Calculated properties

PBEsol gives LuNiGa5 (P4/mmm) a unit cell volume (7 atoms) of 114.4 Å³ and a volume per atom of 16.34 Å³.
r2SCAN predicts that Tb2OSeF2 (P63/m, hexagonal) has a unit cell volume of 578.9 Å³ and a number of atoms in the cell of 36.
PBEsol predicts that Zn4PbTe2Se3 (Cm, monoclinic) has a unit cell volume (20 atoms) of 533.8 Å³.
r2SCAN gives SnAuLa (Pnma, orthorhombic) a unit cell volume of 310.2 Å³, a number of atoms in the cell of 12 and a volume per atom of 25.85 Å³.
SevenNet-0 (machine-learned potential) gives Ga3InN4 (Cm, monoclinic) a unit cell volume of 204.3 Å³ and a number of atoms in the cell of 16.
PBE gives Hg2Zn2S3Se (P3m1) a unit cell volume of 196.0 Å³ and a number of formula units Z of 1.
r2SCAN predicts that IrW15C16 (Fmm2, orthorhombic) has a unit cell volume (128 atoms) of 1330 Å³.
PBE predicts that BiTlS2 (R-3m, rhombohedral) has a unit cell volume (hexagonal axes) of 335.7 Å³ and a number of atoms in the cell of 12.